Calculations on AgHg2PO4 (space group Pbam) with r²SCAN yield a field gradient Vzz (Ag) of 6.79 ×10²¹ V/m², a field gradient's asymmetry (Ag) of 0.29, a field gradient Vzz (P) of -1.27 ×10²¹ V/m² and a field gradient's asymmetry (P) of 0.61.
With r²SCAN, we obtain for SrZn₄Si₂ (space group Cmmm, #65) an electrons per atom (filled shells, Zn 3d) of 10, a band centre from the Fermi level (filled shells, Zn 3d) of -7.99 eV, an electrons per atom (filled shells, Si 3p) of 3.8 and a band centre from the Fermi level (filled shells, Si 3p) of -3.44 eV.
With r2SCAN + SOC, we obtain for Sr₃CaRe₂N₆ (space group P-3m1, #164) a valence spin splitting of 0.00 meV, a valence spin splitting coefficient α of 0.00 eV Å, a conduction spin splitting of 0.00 meV and a conduction spin splitting coefficient α of 0.00 eV Å.
With optB88-vdW, we obtain for a neutral S vacancy (site 4 of 4) in Pb3SnS4 (space group Pm) (32-atom cell) a calculated gap between filled and empty levels of 0.000 eV.